formula & space group & theory & valence-band Fröhlich constant & polaron binding energy E$_{p}$ (holes) [meV] & polaron effective mass m$_{p}$* (holes) [m₀] & effective longitudinal optical phonon frequency [meV] \\
\hline
Ga$_{2}$AlTe$_{3}$ & C2/m & r2SCAN+rVV10 and r2SCAN & 0.396 & 11 & 0.43 & 26 \\
SrCa5O6 & C2/m & r2SCAN & 3.76 & 264 & 3.7 & 67 \\